Calculated properties

DFT (PBEsol) predicts that CuAg6Pd5Sn4 [Fmm2] has a unit cell volume (64 atoms) of 1064 Å³.
r²SCAN+D3(BJ)-ATM+SOC gives Ta₄GaInC₂ [P-6m2] a unit-cell volume of 117.7 Å³ and a number of formula units Z of 1.
r2SCAN meta-GGA gives Sr₂Ag₂PSb [P-6m2] a unit cell volume of 156.6 Å³, a number of atoms in the cell of 6 and a volume per atom of 26.10 Å³.
PET-OMat-S+D3(BJ) (machine-learned potential) predicts that Ba₂CdAs₂ [Cmc2₁] has a unit cell volume (20 atoms) of 644.6 Å³.